DFT results

Crystal, Symmetry, System, Theory, Remark, Result
hexagonal Ru₅Ir, No. 189, -, DFT-r2SCAN, -, volume 13.6 A^3/atom
triclinic Ba₁₆CuAl₆TaSb₈S₄₀, No. 1, -, HSEsol, -, volume 26.3 A^3/atom
Cr(NH3)2HP2O7·3H2O, P-1, -, r2SCAN+U+rVV10 shifted to the HSE06 gap, -, threshold energy for direct absorption of 1 per micrometer 5.99 eV; computed blueshift of the absorption onset from the bandgap 0.14 eV; threshold energy for direct absorption of 10 per micrometer 7.00 eV; α at 589 nm (direct transitions only) 0.00 per μm; maximum theoretical PV efficiency for a 0.5-micrometer-thick absorber (direct absorption only) 0.0 %
hexagonal LaZn₃P₃, No. 176, -, r2SCAN shifted to the HSE06 gap, -, real part of the refractive index at 589 nm with the electric field perpendicular to c 3.49; refractive index along the c axis at 589 nm 3.96
MgZn3S3Se, Amm2, -3% biaxial strain in the (001) plane, DFT-PBEsol, -, strain energy per atom 9.483 meV per atom; average in-plane stress (σxx + σyy)/2 (tensile > 0) -2.496 GPa
Ni2Ru2Rh7, P-1, -, DFT-r2SCAN, -, nickel 3d density of states at the Fermi energy per eV per nickel atom 1.15; ruthenium 4d density of states at the Fermi energy per eV per ruthenium atom 1.14; rhodium 4d density of states at the Fermi energy per eV per rhodium atom 1.05
trigonal Cs₃BaPb₂Br₉, No. 164, -, r2SCAN+rVV10, -, electron eff. mass (ab plane) 0.45 mₑ; electron effective mass along c 0.71 mₑ
Au5Sn2Sb2, C2/m, -, r2SCAN+rVV10, -, spectral width of the hyperbolic regime 0.00 eV; interband ε2 averaged over 800–2500 nm 47
C2N2O, Cmce, -, HSE06+D3, doubtful, directionally averaged hole effective mass (harmonic mean) 2.197 mₑ
tetragonal Sr₂FeTiO₆, No. 123, -, r2SCAN+U, -, shear modulus 110 GPa; Young's modulus 274 GPa; transverse contraction ratio 0.24; volumetric mass density 5.32 g/cc; B 176 GPa; universal anisotropy index A^U 0.02
tetragonal NiZnAl₁₀Ge₂, No. 107, -, DFT-PBEsol, -, net magnetic moment μ 0.00 Bohr magnetons per atom
tetragonal Ni₃Pt, No. 139, -, DFT (LDA), -, volume 11.3 A^3/atom
monoclinic Rb₃CeU₂Te₆, No. 12, -, r2SCAN+rVV10, -, formation energy relative to the convex hull 0.0 meV per atom; cohesion energy 4.21 eV/atom; volumetric mass density 5.76 g/cc; spin-orbit-corrected formation energy per atom -1.360 eV/atom
thiospinel CuIr2S4, Fd-3m, -, DFT-r2SCAN, -, directionally averaged linear thermal expansion coefficient αL at 100 K 3.7 10⁻⁶/K; directionally averaged linear thermal expansion coefficient αL at 200 K 6.7 10⁻⁶/K; directionally averaged linear thermal expansion coefficient αL at 300 K 7.8 10⁻⁶/K; directionally averaged linear thermal expansion coefficient αL at 400 K 8.3 10⁻⁶/K; directionally averaged linear thermal expansion coefficient αL at 500 K 8.5 10⁻⁶/K; directionally averaged linear thermal expansion coefficient αL at 700 K 8.8 10⁻⁶/K
rutile stannic oxide, No. 136, nitrogen-zinc pair (NO–ZnSn), DFT-HSE06, N_O–Zn_Sn(+5) may not be converged; N_O(+5) can rearrange into a lower defect; N_O(+5) may not be converged; the host may rearrange around N_O(+5); the host may rearrange around Zn_Sn(+2), "complex binding energy (EF at the VBM, positive means attraction) 4.60 eV"
MnAu4Al, C2/m, -, DFT-r2SCAN, -, bulk modulus K 138 GPa